Computed values

S (C222_1, no. 20) by PET-OMAD-S+D3(BJ) (machine-learned potential) -> cell volume V 170.9 Å³, number of atoms in the cell 8, volume per atom 21.36 Å³
HfNbC2 (R-3m) by r²SCAN -> unit-cell volume (hexagonal axes) 141.8 Å³, number of formula units Z 3, volume per atom 11.82 Å³
diamond-cubic Ge (Fd-3m, no. 227) by GGA-PBEsol -> unit-cell volume (8 atoms) 184.0 Å³
Pt2W (Immm, no. 71) by EAM (force field) -> unit-cell volume (Z = 2) 96.48 Å³
AlInRb2S4 (P2/m, no. 10) by r²SCAN -> cell volume V (8 atoms) 188.7 Å³
TaSnS2 (P6_3/mmc, no. 194) by r2SCAN+rVV10 -> unit-cell volume (8 atoms) 165.8 Å³, volume per atom 20.72 Å³
wurtzite InSb (P63mc) by HSE06+D3 -> unit-cell volume 133.7 Å³, number of formula units Z 2
Rh5Ta2Ge (Pbam, no. 55) by r²SCAN -> unit cell volume 233.9 Å³, number of formula units Z 2
GaInCa6O2 (Fm-3m, no. 225) by PBEsol+D3(BJ) -> unit-cell volume 840.7 Å³, number of atoms in the cell 40
cubic SnTiO3 (Pm-3m) by PBE+U -> unit-cell volume (5 atoms) 62.39 Å³
SnBa3S4 (P4/mmm, no. 123) by BEEF-vdW -> volume of the conventional unit cell (8 atoms) 255.5 Å³
SnIn4ZnN6 (Cm, no. 8) by optB88-vdW -> conventional cell volume (Z = 2) 374.2 Å³, volume per atom 15.59 Å³
WVO5 (Pmm2, no. 25) by GGA-PBE -> cell volume (14 atoms) 180.9 Å³, volume per atom 12.92 Å³
CaCN2 (R-3m, no. 166) by GGA-PBEsol -> unit cell volume (hexagonal axes) 171.7 Å³, number of formula units Z 3
BiInTe2 (R3m, no. 160) by GGA-PBEsol -> conventional cell volume (hexagonal axes) 397.5 Å³, number of atoms in the cell 12
Ca4Pd7As6 (Im-3m) by r²SCAN -> volume of the conventional unit cell 623.6 Å³, number of formula units Z 2
AgGdPb14S16 (R-3m, no. 166) by r2SCAN+rVV10 -> unit cell volume (hexagonal axes) 2476 Å³, number of formula units Z 3
Rb6TiF12 (R-3) by r²SCAN -> volume of the conventional unit cell (hexagonal axes) 1227 Å³, number of formula units Z 3
Ni3Ta (P6_3/mmc, no. 194) by r²SCAN -> unit cell volume (Z = 2) 95.83 Å³
zinc-blende ZnSe (F-43m, no. 216) by GGA-PBE -> unit cell volume 188.2 Å³, number of atoms in the cell 8
HfZrGeTiO8 (I-4) by SevenNet-0+D3(BJ) (machine-learned potential) -> volume of the unit cell (Z = 2) 254.9 Å³
MoV4Ti (F-43m, no. 216) by HSE06 -> unit-cell volume 338.3 Å³, number of formula units Z 4
Ni2SnPbO6 (R3) by HISS -> unit cell volume (hexagonal axes, 30 atoms) 338.2 Å³
Sc2AlN3 (C2/c) by PET-MAD-S 1.6 (machine-learned potential) -> unit cell volume 248.7 Å³, number of atoms in the cell 24